Computed values

Cs2RuBr5Cl (I4mm) by r2SCAN+rVV10 -> cell volume V 582.5 Å³, number of atoms in the cell 18
NiCr2O4 (Fd-3m) by r2SCAN meta-GGA -> cell volume V 570.1 Å³, number of formula units Z 8
CoAl4 (I4/m) by EAM (force field) -> cell volume V (10 atoms) 154.5 Å³
neodymium gallium borate (R32) by r2SCAN meta-GGA -> cell volume V (hexagonal axes) 589.2 Å³, number of atoms in the cell 60
Sc4YN5 (R-3m) by DFT (PBEsol) -> cell volume V (hexagonal axes) 352.7 Å³, number of formula units Z 3, volume per atom 11.76 Å³
Sn3Ge5 (P3m1) by PET-OMat-S (machine-learned potential) -> cell volume V 229.1 Å³, number of atoms in the cell 8
NbIr (P4/mmm) by r2SCAN+rVV10 -> cell volume V (2 atoms) 31.42 Å³
PdCu4 (P4_2/m) by r2SCAN meta-GGA -> cell volume V 244.4 Å³, number of atoms in the cell 20
α-CsPbI3 (Pm-3m) by DFT (PBEsol) -> cell volume V (5 atoms) 245.3 Å³, volume per atom 49.06 Å³
orthorhombic antimony selenide (Pnma) by rVV10 -> cell volume V (Z = 4) 580.2 Å³
Ca2BiMnO6 (Cmc21) by HSE06 hybrid DFT -> cell volume V 588.0 Å³, number of formula units Z 4
Ag16SiGe (C2/m) by GFN1-xTB (tight binding) -> cell volume V (36 atoms) 664.5 Å³, volume per atom 18.46 Å³
Ga2RuO6 (P2_1/c) by r2SCAN meta-GGA -> cell volume V (36 atoms) 408.6 Å³
CuAgSbO3 (Pc) by r2SCAN+D3(BJ) -> cell volume V 316.5 Å³, number of formula units Z 4
Li4CrReO6 (C2) by r2SCAN+U -> cell volume V (Z = 2) 213.4 Å³, volume per atom 8.890 Å³
BaPbAu2As2 (P-3m1) by DFT (PBEsol) -> cell volume V 147.4 Å³, number of formula units Z 1